Computed values

When BiMnO3 (R-3, rhombohedral) is calculated with r2SCAN+U, the unit cell volume (hexagonal axes) is 371.4 Å³ and the number of atoms in the cell is 30. When Sr2ZrSnO6 (P4/mmm, tetragonal) is calculated with SevenNet-l3i5 (machine-learned potential), the unit cell volume (Z = 1) is 143.6 Å³. When MnAgIn2SeS3 (Cm, monoclinic) is calculated with PBEsol, the unit cell volume (Z = 2) is 389.0 Å³. We ran PBE on B3As2Sb (Imm2) and found that its unit cell volume (12 atoms) is 184.3 Å³. We ran r2SCAN+D3(BJ) on AuScO2 (P4/mmm) and found that its unit cell volume (4 atoms) is 56.29 Å³ and its volume per atom is 14.07 Å³. When α-Ti (P63/mmc) is calculated with PET-OMat-S (machine-learned potential), the unit cell volume (2 atoms) is 34.65 Å³ and the volume per atom is 17.32 Å³. When MgNb4FeGa18 (Cmmm, orthorhombic) is calculated with r2SCAN, the unit cell volume (48 atoms) is 757.4 Å³ and the volume per atom is 15.78 Å³. When PtAl6Si2 (P-62m) is calculated with MS-B86bl, the unit cell volume is 146.7 Å³ and the number of atoms in the cell is 9. We ran MACE-MPA-0 (machine-learned potential) on PdSe2 (Pa-3) and found that its unit cell volume (Z = 4) is 245.0 Å³. We ran r2SCAN on Ca2Au2Pb (P4/mbm, tetragonal) and found that its unit cell volume is 248.8 Å³ and its number of formula units Z is 2. We ran r2SCAN+rVV10 on Hg2SiSe4 (I-4) and found that its unit cell volume (14 atoms) is 361.5 Å³ and its volume per atom is 25.82 Å³. When Ti5NbIr6 (Immm, orthorhombic) is calculated with MACE-MPA-0 (machine-learned potential), the unit cell volume (Z = 2) is 363.2 Å³. We ran r2SCAN on CsBa2LaO4 (Cmmm, orthorhombic) and found that its unit cell volume (Z = 2) is 337.3 Å³. We ran HSE06 on InSn2Te3 (C2/m) and found that its unit cell volume (12 atoms) is 375.4 Å³. We ran r2SCAN on K2MnF4 (I4/mmm, tetragonal) and found that its unit cell volume is 227.7 Å³, its number of atoms in the cell is 14 and its volume per atom is 16.26 Å³. We ran r2SCAN on full-Heusler YPd2Sn and found that its unit cell volume (Z = 4) is 307.8 Å³. When Ir5Si3 (R-3m, rhombohedral) is calculated with r2SCAN, the unit cell volume (hexagonal axes) is 344.2 Å³ and the number of atoms in the cell is 24. We ran PET-OMat-S (machine-learned potential) on In2SnGeGa2Te6 (Amm2, orthorhombic) and found that its unit cell volume is 705.2 Å³ and its number of formula units Z is 2. When lonsdaleite-type Sn is calculated with r2SCAN, the unit cell volume is 141.4 Å³, the number of atoms in the cell is 4 and the volume per atom is 35.35 Å³. When MgMo3C3 (Pm-3m, cubic) is calculated with r2SCAN, the unit cell volume is 79.03 Å³, the number of atoms in the cell is 7 and the volume per atom is 11.29 Å³. We ran PET-OMat-S (machine-learned potential) on Ba2Sr2InGa3Al4 (I4mm, tetragonal) and found that its unit cell volume is 675.4 Å³ and its number of formula units Z is 2. We ran PET-MAD-S 1.6 (machine-learned potential) on Al5P3As2 (Imm2, orthorhombic) and found that its unit cell volume is 429.0 Å³ and its number of formula units Z is 2. We ran r2SCAN+SOC on CaZnGa3 (I-4m2, tetragonal) and found that its unit cell volume is 190.5 Å³ and its number of formula units Z is 2. We ran PBE0 on rhodochrosite (MnCO3) (R-3c) and found that its unit cell volume (hexagonal axes, 30 atoms) is 310.5 Å³.